DFT results

Task: estimate the DD-RSH-CAM with spin-orbit coupling result for kesterite-type ZnAg2GeS4.
Answer: calculated Eg^dir − Eg (DD-RSH-CAM) 0.00 eV

Q: What does DD-RSH-CAM with spin-orbit coupling give for ilmenite-type ZnSiO3 [R-3]?
A: The calculated Eg^dir − Eg (DD-RSH-CAM) is 0.20 eV.